Simulation summary

AgSbS in C2/m was studied in DFT-PBEsol (remark: doubtful: it relaxed to a cell whose proportions differ from the given one's by over 8%), where its volume equals 22.7 Å³/atom.
Within r²SCAN+rVV10, KCeSeS in R3m is found to have a mean electron effective mass of 16.00 m_e.
Amm2 BaTiO3(010) on P213 ZrOS(110) was studied in r²SCAN+rVV10, where its work of separation equals 1.56 J/m², its shortest distance across equals 2.08 Å and its interface dipole equals -1.96 eV.
A neutral vacancy on the Hf sublattice (site 1 of 3) in Hf5Ga6 in Cmmm (44 atoms/cell) was studied in DFT-r2SCAN, where its density of states within about 0.4 eV of the Fermi level equals 0.471 states/eV per atom.
Ir on the Ru site in Ru2NiAg in Cmmm (substitution level 1/18) was studied in DFT-PBEsol, where its density of states within about 0.4 eV of the Fermi level equals 1.423 states/eV per atom.
Mg2CuN2 in C2/m was studied in SevenNet-l3i5 (machine-learned potential), where its volume equals 12.9 Å³/atom.
K2LiCoH6 in P-3m1 was studied in DFT-r2SCAN, where its mean electron effective mass equals 1.10 m_e.
MnPd3Pt3 in R-3 was studied in DFT-r2SCAN, where its shear modulus equals 66.6 GPa, its Young's modulus equals 180 GPa, its Poisson ratio equals 0.35, its density equals 15.2 g/cm³, its hydrostatic bulk modulus equals 204 GPa and its universal anisotropy index equals 0.69.
MgLaNO in Pca2_1 was studied in DFT-r2SCAN, where its formation energy equals -2.23 eV/atom.
Within r²SCAN+rVV10, F-43m CdS(110) on P-4m2 AlInAs2(100) [zincblende (110)] is found to have a work of separation of 1.56 J/m², a shortest distance across of 2.31 Å and an interface dipole of -0.12 eV.
Au3AsS4 in Pmn21 was studied in DFT-PBEsol, where its formation energy equals 0.03 eV/atom.
a vertical BiOCl/SnS heterostructure of monolayers was studied in r²SCAN+rVV10 with HSE06 band edges, where its electron barrier from the lower sheet into the upper equals -1.69 eV.
Within DFT-r2SCAN, Sc2MgZrC in P4/mmm is found to have a permittivity at 633 nm (ε1) of 7.8 and a permittivity at 633 nm (ε2) of 16.
Within DFT-r2SCAN, CePu4Co3 in P4/mbm is found to have an electrons per atom (filled shells, Pu 5f) of 5.3, a band centre from the Fermi level (filled shells, Pu 5f) of -1.19 eV, an electrons per atom (filled shells, Co 3d) of 7.8 and a band centre from the Fermi level (filled shells, Co 3d) of -1.99 eV.
KCeCu2Cl8 in P-1 was studied in r²SCAN+U, where its electron mass (at 15° from [10−1]) equals 5.6 m_e and its electron mass (at 6° from [101]) equals 9.8 m_e.
monoclinic LaVO4(010) deposited on cubic AlAs(110) was studied in r²SCAN+rVV10 with HSE06 band edges, where its valence offset (film less substrate) equals -3.77 eV and its conduction offset (film less substrate) equals -0.63 eV.